Computed values

[r2SCAN+rVV10] GeTe [Pmn21]: cell volume (Z = 2) = 108.3 Å³
[PET-OMat-S+D3(BJ) (machine-learned potential)] TaNbP2O10 [Pm]: cell volume = 178.5 Å³, number of atoms in the cell = 14
[r2SCAN+rVV10] CrSiS3 [R-3]: cell volume (hexagonal axes) = 565.5 Å³, number of formula units Z = 6
[r2SCAN] CrMnP2 [P21/m]: cell volume = 114.9 Å³, number of atoms in the cell = 8, volume per atom = 14.36 Å³
[PET-MAD-S 1.6 (machine-learned potential)] CdZnSe2 [P3m1]: cell volume = 102.8 Å³, number of formula units Z = 1
[r2SCAN] Li5Ta6Se12 [P-31m]: cell volume (23 atoms) = 431.2 Å³, volume per atom = 18.75 Å³
[r2SCAN] ThPd5 [P6/mmm]: cell volume (6 atoms) = 108.8 Å³, volume per atom = 18.13 Å³
[PBEsol] Si2Al3 [R-3m]: cell volume (hexagonal axes, Z = 3) = 228.3 Å³
[TM] ZrO2 [P42/nmc]: cell volume (Z = 2) = 68.00 Å³
[MACE-MPA-0 (machine-learned potential)] AgAuCdO4 [P-1]: cell volume = 185.2 Å³, number of formula units Z = 2
[r2SCAN] ScAlB3 [Cmcm]: cell volume (Z = 4) = 197.6 Å³
[AM05] NbRu2Ni [P4/mmm]: cell volume (4 atoms) = 53.90 Å³
[r2SCAN] Nb2MoZn6 [R-3m]: cell volume (hexagonal axes) = 775.4 Å³, number of formula units Z = 6, volume per atom = 14.36 Å³
[r2SCAN] Pb4HfTi3O12 [I4mm]: cell volume = 530.8 Å³, number of formula units Z = 2
[SevenNet-0 (machine-learned potential)] Mg2WMoN4 [P-6m2]: cell volume = 78.99 Å³, number of atoms in the cell = 8, volume per atom = 9.874 Å³
[PBEsol] HfZrH4 [P4/mmm]: cell volume = 52.09 Å³, number of formula units Z = 1
[r2SCAN+U] CuZnNiO3 [C2]: cell volume (24 atoms) = 229.7 Å³
[r2SCAN] LiGaSnSe4 [Ama2]: cell volume = 738.6 Å³, number of atoms in the cell = 28
[SevenNet-l3i5 (machine-learned potential)] In [Fm-3m]: cell volume = 110.5 Å³, number of atoms in the cell = 4
[r2SCAN] Ta7VAu4 [I4mm]: cell volume (Z = 2) = 416.0 Å³
[PBEsol] Ti3Ta2NbFe3Ru3 [Cmm2]: cell volume = 337.2 Å³, number of atoms in the cell = 24
[vdW-DF3-opt2] cubic perovskite CaZrO3: cell volume = 69.50 Å³, number of atoms in the cell = 5
[MACE-MPA-0 (machine-learned potential)] TiLi2Al [Fm-3m]: cell volume = 234.1 Å³, number of atoms in the cell = 16
[r2SCAN] RbGe [P-62m]: cell volume = 565.7 Å³, number of formula units Z = 6, volume per atom = 47.14 Å³